Calculated properties

Compound  Symmetry  System  Functional  Result
Ag2CdGeTe4  I-4, No. 82  T = 300 K  r²SCAN+rVV10  frequency below which heat is carried (50%) 18 cm-1; frequency below which heat is carried (90%) 73 cm-1
CuTi4N3  P63/mmc, No. 194  -  r2SCAN  unscreened plasma energy of free electrons 3.41 eV; least unscreened plasma energy over polarisations 2.96 eV; lowest plasmon 13.09 eV; plasmonic quality −ε1/ε2 at 633 nm 0.31; sunlight absorbed by an opaque piece 37 %; daylight through a 10 nm film 30 %
NbVRu3Ge2  R3m, No. 160  -  AM05  density of states within about 0.2 eV of the Fermi level 0.112 states/eV per atom
ordered Mg0.25Zn0.75O  Cm, No. 8  -  Boltzmann equation in r²SCAN  share of the lattice thermal conductivity that is tunnelling between modes at 300 K by the Boltzmann equation in r2SCAN 0.63 %; ratio of the best direction's lattice thermal conductivity to the worst's at 300 K by the Boltzmann equation in r2SCAN 1.22; lattice thermal conductivity in its worst direction at 300 K by the Boltzmann equation in r2SCAN 26.27 W/(m K); mean width of the phonons, as a share of their frequency, at 300 K by the Boltzmann equation in r2SCAN 0.92 %; mean lattice thermal conductivity at 300 K by the Boltzmann equation in r2SCAN 28.26 W/(m K); mean lattice thermal conductivity in r2SCAN at 300 K in grains of 20 nm 7.1 W/(m K)